According to r2SCAN+rVV10, orthorhombic Ce1 Cs1 S3 Zn1 in Cmcm has an E$_{hull}$ of 0.0 meV atom⁻¹, a cohesive energy E$_c$ of 4.42 eV per atom and a crystal density of 4.20 g/cm^3.
At the r2SCAN+U level, monoclinic Ba2 Na3 O6 U1 in C2/m shows an E$_{hull}$ of 42 meV atom⁻¹ and a crystal density of 5.48 g/cm^3.
According to r²SCAN, ThCr2Si2-type RbCo$_2$Se$_2$ has an E$_{hull}$ of 55 meV atom⁻¹, a cohesive energy E$_c$ of 3.65 eV per atom and a crystal density of 5.46 g/cm^3.
At the r²SCAN level, rhombohedral Gd1 O12 Tc3 in R3c shows an E$_{hull}$ of 0.0 meV atom⁻¹, a cohesive energy E$_c$ of 5.40 eV per atom and a crystal density of 3.09 g/cm^3.
At the r2SCAN+U level, tetragonal Ga1 Ge1 Mo1 O6 in P4$_2$nm shows an E$_{hull}$ of 6 meV atom⁻¹ and a crystal density of 6.10 g/cm^3.
At the r²SCAN level, trigonal Br2 Ca1 Eu1 H2 O2 in P3m1 shows an E$_{hull}$ of 3 meV atom⁻¹, a cohesive energy E$_c$ of 4.32 eV per atom and a crystal density of 4.35 g/cm^3.
According to r²SCAN, monoclinic C1 N5 O3 Rb1 in P2$_1$/c has an E$_{hull}$ of 644 meV atom⁻¹, a cohesive energy E$_c$ of 4.27 eV per atom and a crystal density of 2.57 g/cm^3.
At the r2SCAN+rVV10 level, orthorhombic Ca2 Cl5 In1 in Cmcm shows an E$_{hull}$ of 34 meV atom⁻¹, a cohesive energy E$_c$ of 4.03 eV per atom and a crystal density of 2.71 g/cm^3.
According to r²SCAN, Cs2PbV2O7 in R-3m has an E$_{hull}$ of 27 meV atom⁻¹, a cohesive energy E$_c$ of 5.12 eV per atom, a crystal density of 4.32 g/cm^3 and a formation enthalpy with spin-orbit coupling of -2.304 eV per atom.
At the r2SCAN+rVV10 level, PaS4I in P21/m shows an E$_{hull}$ of 15 meV atom⁻¹, a cohesive energy E$_c$ of 4.47 eV per atom, a crystal density of 4.54 g/cm^3 and a formation enthalpy with spin-orbit coupling of -1.033 eV per atom.
According to r2SCAN+rVV10, monoclinic Br4 In1 Pu1 in C2/c has an E$_{hull}$ of 47 meV atom⁻¹, a cohesive energy E$_c$ of 3.54 eV per atom, a crystal density of 5.29 g/cm^3 and a formation enthalpy with spin-orbit coupling of -1.465 eV per atom.
According to r2SCAN+U, monoclinic Mn1 O8 Rb1 S2 in C2/m has an E$_{hull}$ of 0.0 meV atom⁻¹ and a crystal density of 3.12 g/cm^3.